First-principles data

formula	space group	method	e-ph-limited resistivity at 300 K, minimised over current direction [uOhm cm]
Ti4CN3	No. 166	r2SCAN	17.25